With PBEsol, we obtain for FeNiSe₂ in P3̄m1 a unit cell volume (Z = 1) of 57.22 Å³ and a volume per atom of 14.31 Å³.
With EAM (force field), we obtain for W7Ta in Pm-3 a cell volume V of 133.1 Å³ and a number of formula units Z of 1.
With PET-OMat-S+D3(BJ) (machine-learned potential), we obtain for Ca₂LaInS₄ in Cmmm a cell volume (16 atoms) of 401.7 Å³ and a volume per atom of 25.11 Å³.
With HSE06, we obtain for Yb₃Ag₂HgGe₃ in Amm2 a volume of the unit cell (Z = 2) of 397.6 Å³.
With SevenNet-0 (machine-learned potential), we obtain for CoNi₅Mg₂C₂ in I4/mmm a cell volume (Z = 2) of 221.2 Å³ and a volume per atom of 11.06 Å³.
Calculations on SI₂ in P4₂/mnm with r2SCAN+D3(BJ) yield a conventional cell volume of 228.2 Å³ and a number of atoms in the cell of 6.
With r2SCAN+D4, we obtain for YTeBr in Cmcm a unit cell volume (Z = 4) of 422.6 Å³ and a volume per atom of 35.22 Å³.
Calculations on tiemannite (HgSe) with RPBE+D3 yield a unit-cell volume (Z = 4) of 241.3 Å³.